Computed values

## full-Heusler Fe2GaV
r²SCAN results
⟨V_Bader⟩(Fe): 12.7 Å³
⟨V_Bader⟩(V): 10.2 Å³
⟨V_Bader⟩(Ga): 13.1 Å³

## hcp Rh [P63/mmc]
r²SCAN results
reflectance at a wavelength of 450 nm: 77 %
reflectance at a wavelength of 550 nm: 77 %
reflectance at a wavelength of 633 nm: 79 %
reflectance at a wavelength of 650 nm: 78 %

## P-3m1 BaMg2As2(10-11) on Pnma BaH2(011)
r²SCAN+rVV10 results
work per unit area to separate the interface into two free surfaces: 0.706 J/m2
shortest distance across the interface: 1.92 Å
interface dipole potential: 0.598 eV

## Pb4RaS5 [Immm, #71]
r²SCAN+rVV10 results
electron density-of-states effective mass: 0.67 m_0
Nc at 300 K: 1.4e+19 per cm³
spacing of the two lowest CBs: 0.11 eV
mh*: 0.34 m_0
valence band DOS mass: 0.57 m_0
300 K effective density of valence-band states NV: 1.1e+19 per cm³

## chalcopyrite ZGP, O_P center, in the growth that favours it most
r²SCAN with HSE06 band edges results
energy of defect formation with the Fermi level at the gap centre: 2.06 eV

## Be2H8LiY [P-3m1, #164]
r²SCAN + SOC results
spin splitting ΔEVB: 0.00 meV
valence-band spin-splitting constant: 0.00 eV Å
magnitude of the conduction-band spin splitting: 0.00 meV
conduction-band spin-splitting constant α: 0.00 eV Å

## AlCo3Si5 [C2/c, #15]
r²SCAN results
ε2^inter(0.5 eV): 78
ε2^inter(0.75 eV): 32
ε2^inter(1 eV): 14
ε2^inter(1.25 eV): 7.3
ε2^inter(1.5 eV): 7.4
ε2^inter(2 eV): 6.0

## Hg2ILi [Cmcm, #63]
r²SCAN+rVV10 results
formation enthalpy: -0.60 eV atom⁻¹

## IO5Rb3 [Cmcm, #63], n-type conduction
HSE06 + SOC results
maximum PF/τ at 300 K: 3.0 ×10¹⁰ W/(m K² s)
maximum PF/τ at 600 K: 8.1 ×10¹⁰ W/(m K² s)
maximum PF/τ at 900 K: 14 ×10¹⁰ W/(m K² s)

## BaNaPS4 [P2_1/m, #11]
r²SCAN+rVV10 results
calculated direct band gap: 2.70 eV

## Li2InBr3 [P-4m2]
r²SCAN+rVV10 results
effective mass of electrons: 0.42 m_0

## 3R-AgO2Sc, valence-band holes
r²SCAN + SOC results
S (300 K, doping 1e+18 cm⁻³): 672 μV K⁻¹
S (300 K, doping 1e+19 cm⁻³): 474 μV K⁻¹
S (300 K, doping 1e+20 cm⁻³): 281 μV K⁻¹
S (300 K, doping 1e+21 cm⁻³): 122 μV K⁻¹

## Al3Hf2Ir2NiZr [Amm2, #38]
r²SCAN results
EFG asymmetry parameter η at the Hf site: 0.10
electric field gradient (EFG) Vzz at zirconium nuclei: 6.80 ×10²¹ V/m²
EFG asymmetry parameter η at the Zr site: 0.26

## CoGa3Mg [Pnma, #62]
r²SCAN results
electric field gradient (EFG) Vzz at magnesium nuclei: 1.00 ×10²¹ V/m²
EFG asymmetry parameter η at the Mg site: 0.29
Mg quadrupolar coupling constant CQ (absolute value): 4.79 MHz
highest zero-field quadrupole resonance frequency of the Mg nuclei: 1.41 MHz
electric field gradient (EFG) Vzz at cobalt nuclei: -1.50 ×10²¹ V/m²
EFG asymmetry parameter η at the Co site: 0.80

## GaNb4Sb2 [I4/mcm, #140], (101) facet, 11.2 Å film
r²SCAN results
WF: 3.99 eV

## rhombohedral NaHoS2(10-14)/tetragonal ZnSiAs2(110)
r²SCAN+rVV10 results
work per unit area to separate the interface into two free surfaces: 0.60 J/m2
shortest distance across the interface: 2.26 Å
interface dipole potential: -1.44 eV